First-principles data

[PBE] Zr6BiSb [P-6m2]: unit-cell volume (8 atoms) = 181.2 Å³
[HSE06] Ag2As2CaSr [P-3m1, no. 164]: volume of the unit cell = 142.5 Å³, number of atoms in the cell = 6
[r2SCAN+D3(BJ)] KLi2SbSe4 [I-42m, no. 121]: volume of the conventional unit cell = 426.0 Å³, number of atoms in the cell = 16, volume per atom = 26.62 Å³
[PBEsol] Zn4GeSiO8 [P3m1]: volume of the conventional unit cell = 153.1 Å³, number of atoms in the cell = 14
[r²SCAN] Ge3Pd2Ta [Pmn2_1, no. 31]: volume of the conventional unit cell (12 atoms) = 202.1 Å³
[PET-MAD-S 1.6+D3(BJ) (machine-learned potential)] Ge2SSe2Te [Cm, no. 8]: volume of the conventional unit cell = 363.2 Å³, number of formula units Z = 2
[CHGNet 0.3.0 (machine-learned potential)] CrSi2-type Ge2Ta: volume of the conventional unit cell (9 atoms) = 147.7 Å³, volume per atom = 16.41 Å³
[SevenNet-0 (machine-learned potential)] gray tin (Sn): conventional cell volume (8 atoms) = 293.1 Å³
[r²SCAN] B32 GaLi: volume of the unit cell (Z = 8) = 235.0 Å³
[MACE-MPA-0 (machine-learned potential)] ErNiRuSi2 [I-4m2, no. 119]: unit cell volume (Z = 2) = 157.3 Å³
[r²SCAN] AgH4K3 [Imm2, no. 44]: unit cell volume (16 atoms) = 312.2 Å³
[r2SCAN+rVV10] ordered Rb0.5Li0.5Cl [I-42d, no. 122]: unit-cell volume (16 atoms) = 415.2 Å³
[PBEsol] WMoC [Pnc2]: unit cell volume (Z = 4) = 147.3 Å³, volume per atom = 12.27 Å³
[Stillinger-Weber (force field)] Zn4SSeTe2 [P3m1]: cell volume V (8 atoms) = 199.4 Å³
[r²SCAN] CoBe2Al3 [C2/m]: cell volume (12 atoms) = 139.6 Å³, volume per atom = 11.63 Å³
[HSEsol] wurtzite CuH: volume of the conventional unit cell = 31.20 Å³, number of formula units Z = 2
[PBE] AlGa3La2Ni2 [Amm2, no. 38]: conventional cell volume (16 atoms) = 326.3 Å³
[PBEsol] KN2V [I4_1/amd, no. 141]: unit cell volume = 275.2 Å³, number of atoms in the cell = 16, volume per atom = 17.20 Å³
[HSE06] Ca2CuS3 [Immm, no. 71]: volume of the unit cell = 252.4 Å³, number of formula units Z = 2
[PET-MAD-S 1.6 (machine-learned potential)] AgAl [Cmcm, no. 63]: volume of the conventional unit cell = 133.7 Å³, number of atoms in the cell = 8
[PBE+U] AgCrF6K2 [Fm-3m, no. 225]: volume of the conventional unit cell = 657.6 Å³, number of atoms in the cell = 40, volume per atom = 16.44 Å³
[optB88-vdW] CuO2Sn [P4mm, no. 99]: unit-cell volume = 61.64 Å³, number of formula units Z = 1
[r²SCAN] Cu2RhSc [I4/mmm, no. 139]: cell volume V (Z = 2) = 111.4 Å³, volume per atom = 13.92 Å³
[optB88-vdW] Hf2Si4TaW4Zr [Amm2, no. 38]: cell volume (24 atoms) = 390.4 Å³
[r²SCAN] TaWRu4Ag2 [C2/m]: cell volume = 238.5 Å³, number of formula units Z = 2
[PBEsol] AuMgPd [I4mm, no. 107]: volume of the unit cell = 96.77 Å³, number of atoms in the cell = 6
[EAM (force field)] ZrTa [Cmmm]: unit cell volume (4 atoms) = 81.02 Å³
[PBEsol] ScW [P4/nmm, no. 129]: unit cell volume (Z = 2) = 76.73 Å³, volume per atom = 19.18 Å³
[r²SCAN] CdTiGeO5 [Cc]: unit-cell volume = 383.7 Å³, number of atoms in the cell = 32
[PBEsol] PdSb3Zr2 [P-4m2, no. 115]: volume of the conventional unit cell = 130.7 Å³, number of atoms in the cell = 6
[PET-OMAD-S (machine-learned potential)] AuCa5Pd4 [P4/mmm, no. 123]: unit cell volume = 212.3 Å³, number of atoms in the cell = 10
[r2SCAN+U] CaCr2O4 [Pmma, no. 51]: cell volume = 327.0 Å³, number of formula units Z = 4, volume per atom = 11.68 Å³